1. Hf4NbIn3 [P4/mmm]: r2SCAN formation energy per atom -0.16 eV per atom
2. SrMg3TiN4 [I41/a, No. 88], titanium vacancy (VTi): r2SCAN with HSE06 band edges (4+/3+) transition level above the valence band 0.21 eV, (4+/3+) transition level below the conduction band 3.38 eV, (3+/2+) triple donor level above the valence band 1.13 eV, (3+/2+) triple donor level below the conduction band 2.47 eV, (2+/+) double donor level above the valence band 1.67 eV, (2+/+) double donor level below the conduction band 1.93 eV
3. CaPS4 [P-1]: r2SCAN+rVV10 effective mass of electrons 1.90 m0
4. Ba2SrGe12O27 [C2]: r2SCAN mean Bader effective charge QB of Ba 1.71 e, mean Bader effective charge QB of Sr 1.74 e, mean Bader effective charge QB of Ge 2.51 e, mean Bader effective charge QB of O -1.31 e
5. Al2NP [R3m, No. 160], at 8 GPa: r2SCAN dilatation ΔV/V -5.684 %
6. KBiGeS3 [P21/m, No. 11]: r2SCAN+rVV10 formation energy per atom -0.69 eV per atom
7. LiMnBO3 [P-6]: r2SCAN + spin-orbit coupling MAE per unit volume -0.22 MJ/m³, magnetocrystalline anisotropy energy -0.081 meV per magnetic atom
8. BaZrSi2O7 [P21/c, No. 14], T = 600 K: r2SCAN phonon frequency below which 50% of the heat is carried 48 cm⁻¹, phonon frequency below which 90% of the heat is carried 203 cm⁻¹